## hexagonal BaZnBO3F (P-6, #174)
PET-MAD-S 1.6 (machine-learned potential) results
cell volume V: 94.86 Å³
number of formula units Z: 1

## NbRu5 (Cmmm)
r²SCAN+rVV10 results
cell volume V (Z = 2): 169.9 Å³
volume per atom: 14.16 Å³